Formula & Space group & Functional & Result \\
\hline
HgZnSe$_2$ & #8 & r²SCAN+rVV10 & bulk-to-shear modulus ratio 3.04; longitudinal sound velocity v$_L$ 3.53 km/s; v$_t$ 1.69 km/s; average speed of sound 1.90 km/s; θ$_{Debye}$ 192 K; minimum lattice contribution to the thermal conductivity 0.44 W/(m K) \\
La3Mg3Zn8 & Immm & r2SCAN & electron occupation of the 5d subshell per lanthanum atom 3.1; normalized first moment of the occupied La 5d projected density of states about E$_F$ -1.80 eV; electron occupation of the 4f subshell per lanthanum atom 0.2; normalized first moment of the occupied La 4f projected density of states about E$_F$ -1.16 eV; electron occupation of the 3d subshell per zinc atom 10; normalized first moment of the occupied Zn 3d projected density of states about E$_F$ -7.26 eV \\
MoCr$_2$InB$_4$ & #47 & PBEsol & average DOS within approximately ±0.2 eV of the Fermi level 0.515 states/eV per atom; Hill-averaged shear modulus G$_H$ 108.4 GPa; Hill-averaged Young's modulus 280.2 GPa; Poisson's ratio from the Hill-averaged bulk and shear moduli 0.293; polycrystalline longitudinal sound velocity 7.006 km/s; transverse acoustic velocity v$_T$ in polycrystalline form 3.792 km/s \\
La3YCu2 & Pmc21 & r2SCAN & ρλ product along the least favorable axis 45.7 ×10⁻¹⁶ Ω m² \\